* La2MgTiO6 [P2_1/c], hydrogen interstitial defect, at the chemical potential limit most favorable to the defect: r2SCAN with HSE06 band edges (remark: further charges may be stable) formation energy with the Fermi level at midgap 0.95 eV
* InGeTe3 [R-3], fluorine-for-tellurium substitution, at the chemical potential limit most favorable to the defect: r2SCAN+rVV10 with HSE06 band edges formation energy with the Fermi level at midgap 0.95 eV